Simulation summary

Ta2NbSi6 (space group C222) / r2SCAN / conventional cell volume (Z = 2): 260.1 Å³